Calculations on InSbS3 (Cmc21) with PET-OMat-S+D3(BJ) (machine-learned potential) yield a unit cell volume of 467.4 Å³ and a number of formula units Z of 4.
With rev-vdW-DF2, we obtain for Al2NP (P-6m2) a unit cell volume (Z = 1) of 67.02 Å³ and a volume per atom of 16.75 Å³.